Calculated properties

Crystal  Case  Functional  Orientationally averaged κ_lat at 300 K from r2SCAN [W/m-K]  κ_lat along the lowest-conductivity axis (T = 300 K, BTE, r²SCAN) [W/m-K]  Ratio of κL in the most conductive direction to that in the least conductive at 300 K (Boltzmann transport, r²SCAN)  Average phonon linewidth-to-frequency ratio at 300 K from the Boltzmann transport equation with r2SCAN [%]  Ratio of coherence conductivity κc to total lattice thermal conductivity κL at 300 K (BTE with the r2SCAN functional) [%]  experiment
α-AlF3  temperature: 300  Boltzmann equation in r2SCAN  20.7  18.24  1.40  1.04  2.56  AlF3 (phase not stated): thermal conductivity 0.31 W/(m K) (cross-plane, 0.194-0.544 um film on sapphire)